crystal & symmetry & theory & plasma frequency ω_p [eV] & Fermi-surface rms average of v_F [×10⁵ m/s] & product of resistivity and mean free path [×10⁻¹⁶ Ω m²] & lowest free-carrier plasma energy [eV] & maximum Drude plasma frequency [eV] & ρλ product along the best axis [×10⁻¹⁶ Ω m²] \\
\hline
Ta4VMo3 & Pmmm & DFT (r2SCAN) & 4.92 & 4.34 & 9.99 & 3.91 & 5.99 & 7.26 \\
Ni2NbP2 & P-3m1 & DFT (r2SCAN) & 4.70 & 4.39 & 10.4 & 4.41 & 5.24 & 8.88 \\
Ir2HfBa3O9 & P63/mmc & DFT (r2SCAN) & 0.26 & 1.03 & 838 & 0.24 & 0.28 & 791 \\
CaMgCu2 & R-3m & DFT (r2SCAN) & 6.29 & 8.44 & 11.0 & 4.57 & 6.99 & 9.08 \\
Pd3Ca2Sb2 & C2/m & DFT (r2SCAN) & 3.67 & 5.16 & 20.8 & 2.31 & 4.72 & 14.1 \\
Cu3Rh2Sr2 & C2/m & DFT (r2SCAN) & 3.36 & 4.90 & 23.9 & 2.71 & 3.94 & 17.8 \\
Cu2MgCa6 & Immm & DFT (r2SCAN) & 2.70 & 3.04 & 22.7 & 2.32 & 3.08 & 18.4 \\
Sn7Ga2Ba3 & P2/m & DFT (r2SCAN) & 3.94 & 6.64 & 24.0 & 1.86 & 4.69 & 17.4 \\
TaTi5C4 & C2/m & DFT (r2SCAN) & 2.15 & 2.43 & 29.1 & 1.84 & 2.56 & 21.0 \\
NiY & Cmcm & DFT (r2SCAN) & 4.31 & 4.39 & 12.2 & 3.27 & 5.07 & 8.95 \\
La4Mg3Co & P4/mmm & DFT (r2SCAN) & 2.89 & 3.58 & 22.9 & 2.11 & 3.22 & 18.3 \\
AuMn2I8 & C2/m & r2SCAN+U+rVV10 & 0.55 & 1.73 & 362 & 0.27 & 0.85 & 179 \\
In2PtYb & Cmcm & DFT (r2SCAN) & 4.05 & 4.43 & 14.2 & 3.68 & 4.40 & 12.6 \\
Sn2InBa3O9 & P-3m1 & DFT (r2SCAN) & 1.32 & 1.55 & 47.2 & 1.00 & 1.45 & 39.5 \\
Zr2N & P-3m1 & DFT (r2SCAN) & 3.38 & 3.31 & 16.1 & 3.37 & 3.38 & 15.1 \\
Ga2AgCa5 & I4/mcm & DFT (r2SCAN) & 2.32 & 2.92 & 29.4 & 2.11 & 2.69 & 25.0 \\
ZnZr2Sc2 & I4/mmm & DFT (r2SCAN) & 3.04 & 2.72 & 15.6 & 1.85 & 3.49 & 12.1 \\
RhPtGe2 & P21/m & DFT (r2SCAN) & 3.93 & 8.32 & 26.9 & 2.79 & 5.36 & 14.7 \\
Mo2AsP3 & Cm & DFT (r2SCAN) & 2.13 & 3.99 & 48.3 & 1.86 & 2.46 & 34.8 \\
Ir5RuZr6 & P2/m & DFT (r2SCAN) & 4.21 & 4.39 & 13.3 & 3.44 & 4.84 & 9.87 \\
AlAu7Ag4 & P-3m1 & DFT (r2SCAN) & 7.27 & 11.3 & 10.9 & 6.34 & 7.68 & 9.57 \\
BiZnPd6 & P4/mmm & DFT (r2SCAN) & 3.69 & 3.36 & 14.4 & 3.61 & 3.85 & 12.4 \\
Al7Zr6 & R-3m & DFT (r2SCAN) & 2.27 & 2.62 & 27.9 & 2.11 & 2.56 & 24.0 \\
AuIr2Y3 & P4/mmm & DFT (r2SCAN) & 4.88 & 6.85 & 15.1 & 4.71 & 5.19 & 14.0 \\